Simulation summary

Calculations on monoclinic Pd2Pt2Cu3 [C2/m] with DFT (r2SCAN) yield an average interband ε₂ between 800 and 2500 nm of 63.
With r2SCAN + SOC, we obtain for monoclinic RaTaF7 [P21/m] a valence-band spin splitting Δ_v of 0.00 meV, a spin-splitting parameter α of the valence band of 0.00 eV Å, a CB spin splitting of 0.00 meV and a spin-splitting strength α in the conduction band of 0.00 eV Å.
Calculations on hexagonal YbIn2 [P63/mmc] with DFT (r2SCAN) (remark: metallic, and in good metals electrons carry most of the heat) yield an electronic thermal conductivity from the Wiedemann–Franz law at 300 K of 37 W/m·K, a K/μ of 1.52, a longitudinal speed of sound of 3.31 km s⁻¹, a sound velocity v_T (shear mode) of 1.96 km s⁻¹, a mean sound velocity v_m of 2.17 km s⁻¹, a Debye temperature T_D of 218 K and a minimum lattice thermal conductivity of 0.46 W/m·K.
Calculations on a (102)-oriented surface of orthorhombic Sc3RuRh2Ge3 [Amm2] (outermost layer 2 Ge, subsurface 2 Sc and, on the other side, outermost layer RuGe, subsurface Sc) with DFT (r2SCAN) yield an average surface formation energy of 1.64 J/m² and an average of the principal surface stresses (mean of both faces, tension positive) of 1.5 N/m.
With r2SCAN+U, we obtain for trigonal AgCoIrO6 [P-31c] a plasma frequency of 1.37 eV, an RMS Fermi velocity of 1.35 ×10⁵ m/s, a ρ·λ of 39.1 ×10⁻¹⁶ Ω m², a min. plasma freq. of 1.36 eV, a largest principal value of ω_p of 1.38 eV and a ρλ product along the best axis of 38.7 ×10⁻¹⁶ Ω m².
Calculations on Mn2Fe3Si [P4mm] with DFT (r2SCAN) (remark: the magnetic order is undecided) yield a maximum local magnetic moment of 3.33 μB, a magnetization of 1.10 T and a Fermi-level spin polarization magnitude of 10 %.
Calculations on rhombohedral Ca4Zn3Sn [R-3m] with DFT (r2SCAN) yield a lightness (L*) of 80, an a* coordinate in CIELAB color space of 0.00, a CIELAB yellow-blue coordinate b* of 3 and a chroma in the CIE L*a*b* colour space of 3.
With DFT (r2SCAN), we obtain for the Si_B–V_B pair in zinc-blende BAs a (+/0) CTL above the VBM of 0.00 eV, a (0/-) CTL above the VBM of 0.58 eV and a (-/2-) CTL above the VBM of 0.91 eV.
With r2SCAN+rVV10 with HSE06 band edges, we obtain for the Si(110) [Fd-3m]/SrNb2O6(010) [P21/c] heterointerface a valence-band offset (Si minus SrNb2O6) of 3.69 eV and a conduction-band offset (Si minus SrNb2O6) of 0.296 eV.
With mTASK, we obtain for cubic Sr6PbO8 [Fm-3m] a hole effective mass m_h* harmonically averaged over directions of 5.880 mₑ.
With DFT (r2SCAN), we obtain for hexagonal LiTaO2 [P63/mmc] (at T = 600 K) a median MFP of heat-carrying phonons of 15 nm, a κ-weighted median phonon speed of 3.6 km s⁻¹ and a median heat-carrier lifetime of 4.4 ps.
With r2SCAN+rVV10, we obtain for rhombohedral Tl2HgZrCl6 [R3] an EFG V_zz (Zr) of -0.52 ×10²¹ V/m², a Zr quadrupolar asymmetry parameter η_Q of 0.00, an absolute value of the nuclear quadrupole coupling constant of zirconium of 2.23 MHz and a highest zero-field quadrupole resonance frequency of the Zr nuclei of 0.669 MHz.